DFT results

[MACE-MPA-0 (machine-learned potential)] stannite Cu₂HgGeS₄ (I4̄2m): lowest q = 0 optical phonon frequency ν_opt (minus sign if imaginary) = 41.60 cm^-1
[DFT-r2SCAN] Ti₂Co₃Al₂ (R3m): unit-cell parameter a = 2.772 Å, cell length c = 42.61 Å, ρ = 5.738 g/cm^3, nearest-neighbor distance averaged over all atoms = 2.530 Å, shortest interatomic contact = 2.508 Å
[vdW-DF3-opt2] Zr₂Pd₄ZnAl (P3̄m1), (101̄0) face, 7.4 Å thick: work function Φ = 4.19 eV
[DFT-r2SCAN] Ti₂CuAu (Pmma): ΔHf = -0.29 eV per atom
[r2SCAN+rVV10] Sr₂Pt₃AgBi₄ (P4̄m2): PDOS(EF) of strontium 4d orbitals per eV per atom of Sr = 0.23, PDOS(EF) of platinum 5d orbitals per eV per atom of Pt = 0.25, PDOS(EF) of silver 4d orbitals per eV per atom of Ag = 0.052, PDOS(EF) of bismuth 6s orbitals per eV per atom of Bi = 0.045, PDOS(EF) of bismuth 6p orbitals per eV per atom of Bi = 0.37
[HSE06+SOC] Ba2SrMoO6 (C2/m), holes: thermopower at 300 K for a doping level of 1e+18 cm⁻³ = 670 μV K⁻¹, thermopower at 300 K for a doping level of 1e+19 cm⁻³ = 472 μV K⁻¹, thermopower at 300 K for a doping level of 1e+20 cm⁻³ = 283 μV K⁻¹, thermopower at 300 K for a doping level of 1e+21 cm⁻³ = 136 μV K⁻¹
[DFT-r2SCAN] Ba₃CaBi₂O₉ (P3̄m1), (011̄2) face, terminated by half a layer of O over BaBi: direction-averaged surface stress (tensile positive) = 0.1 N/m
[DFT-r2SCAN] V₂CrPt₉ (P4/mmm): G = 110 GPa, Young's modulus = 288 GPa, Poisson ratio = 0.31, ρ = 17.9 g/cm^3, modulus of hydrostatic compression = 250 GPa, universal anisotropy index A^U = 0.24
[RPA@r2SCAN] lead(II) oxide (P6₃mc): total-energy difference E − E_P4/nmm = 235.3 meV atom⁻¹
[r2SCAN+U] K₂TiF₅ (Pnma), (101) face, terminated by 2 K over KF₂: direction-averaged surface stress (tensile positive) = 0.1 N/m
[r2SCAN+U] NaBiMoReO₈ (I4̄): valence-band hole effective mass within the ab plane = 2.4 m0
[DFT-r2SCAN] Ti₂Co₆C (Fm3̄m): V/N = 10.6 A^3/atom
[DFT-r2SCAN] SrDy2O4 (Pnma): effective mass of holes in the c direction = 2.4 m0, hole eff. mass (a direction) = 3.3 m0, mh* (∥ b) = 3.6 m0
[DFT-HSE06] zirconium molybdate (C2/m), point defect Cl_O, 4i site at (0.39, 0, 0.63): zero-phonon line for hole capture in charge state 0 = 3.35 eV, structural relaxation energy after a defect of charge 0 captures a hole = 1.10 eV, mean phonon energy of the q → q + 1 hole-capture transition with q = 0 = 85 meV, lower bound on the HR factor for hole capture at charge 0 = 12.9, classical barrier ΔEb for non-radiative hole capture in the 0 charge state = 1.16 eV, emission peak energy for radiative hole capture in charge state 0 = 2.25 eV
[DFT-r2SCAN] heidornite (Na₂Ca₃B₅O₈(SO₄)₂(OH)₂Cl), calculated at 300 K: κph ∥ b = 1.3 W/(m·K), c-axis lattice thermal conductivity = 1.1 W/(m·K)
[DFT-HSE06] Sr₂Ga₂Bi (Cmmm) (remark: doubtful: it includes the strain energy of another functional's geometry): ΔHf = -0.59 eV per atom